Calculated properties

compound  space group  functional  result
NbI₂Br₂  Immm  r²SCAN+rVV10  volume of the unit cell (20 atoms) 654.2 Å³; volume per atom 32.71 Å³
Li₂TiF₆  P3̄1m  mBEEF  volume of the unit cell (9 atoms) 90.45 Å³
Li₅Cu₂Ni₃O₁₀  P1̄  r²SCAN  volume of the unit cell 168.2 Å³; number of formula units Z 1
Ga₃AlSe₃S  P3m1  rev-vdW-DF2  volume of the unit cell 386.3 Å³; number of formula units Z 2
Zr₈C₃N₂  C2/m  PET-OMat-S (machine-learned potential)  volume of the unit cell 406.6 Å³; number of formula units Z 2
PtSiS  Pmn2₁  r²SCAN  volume of the unit cell (Z = 2) 100.8 Å³
NiRh₃Ir₁₂  P4/mmm  r²SCAN  volume of the unit cell 223.0 Å³; number of atoms in the cell 16
Rb2Na2MgZn3As4  Fmm2  PET-OMat-S+D3(BJ) (machine-learned potential)  volume of the unit cell (48 atoms) 1166 Å³
Hf₄TiZn₅  P4/mmm  PET-OMAD-S (machine-learned potential)  volume of the unit cell 168.8 Å³; number of formula units Z 1
LuZr2Co  Cmcm  GGA-PBEsol  volume of the unit cell 321.6 Å³; number of atoms in the cell 16
BeV₂O₂F₂  I4₁md  r²SCAN+U  volume of the unit cell 278.0 Å³; number of formula units Z 4
Tl₆SI₄  P4/mnc  r²SCAN+D4  volume of the unit cell 860.4 Å³; number of atoms in the cell 22; volume per atom 39.11 Å³
NaZnF₃  R3c  LDA  volume of the unit cell (hexagonal axes) 339.4 Å³; number of formula units Z 6
Ba7Y3O2  Cmmm  GGA-PBEsol  volume of the unit cell (Z = 2) 848.0 Å³
HgCdO2  C2/m  HSE06+D3  volume of the unit cell 120.7 Å³; number of atoms in the cell 8
CaMg₃As₂N₆  P1  GGA-PBEsol  volume of the unit cell (12 atoms) 152.6 Å³; volume per atom 12.72 Å³
NbMoO₅  Pmma  PET-MAD-S 1.6 (machine-learned potential)  volume of the unit cell (14 atoms) 173.5 Å³
Sc₂AuGa₃  P3m1  HSE  volume of the unit cell (Z = 1) 110.4 Å³
hexagonal close-packed Pd  -  PET-OMat-S (machine-learned potential)  volume of the unit cell 30.77 Å³; number of atoms in the cell 2
AgBiO₃  C2/m  GGA-PBEsol  volume of the unit cell 301.7 Å³; number of formula units Z 4
ceria (CeO₂)  Fm3̄m  r²SCAN  volume of the unit cell 160.8 Å³; number of formula units Z 4; volume per atom 13.40 Å³
KNa2P  Pmmn  r²SCAN0  volume of the unit cell 221.6 Å³; number of formula units Z 2; volume per atom 27.70 Å³
α-PbO  P4/nmm  rVV10  volume of the unit cell 77.01 Å³; number of formula units Z 2
BiNbTe₅  Pm  PET-OMat-S (machine-learned potential)  volume of the unit cell 367.6 Å³; number of atoms in the cell 7
Ca2ZnAs2  Ibam  r²SCAN  volume of the unit cell 472.8 Å³; number of atoms in the cell 20
NbPdGe  I4/mmm  r²SCAN  volume of the unit cell 192.1 Å³; number of atoms in the cell 12; volume per atom 16.01 Å³
W4As4IBr3  Pm  rev-vdW-DF2  volume of the unit cell 262.8 Å³; number of atoms in the cell 12
SiS2  I-42d  r²SCAN  volume of the unit cell (Z = 16) 2136 Å³
NaCl-type BaS  -  SevenNet-l3i5 (machine-learned potential)  volume of the unit cell 269.3 Å³; number of formula units Z 4
PdGe  R3̄m  AM05  volume of the unit cell (hexagonal axes, Z = 6) 204.9 Å³; volume per atom 17.07 Å³
ScGe₂SbTe₅  P3m1  rev-vdW-DF2  volume of the unit cell 262.1 Å³; number of atoms in the cell 9
Fe₅CoNi  R3m  MEAM (force field)  volume of the unit cell (hexagonal axes) 243.0 Å³; number of atoms in the cell 21; volume per atom 11.57 Å³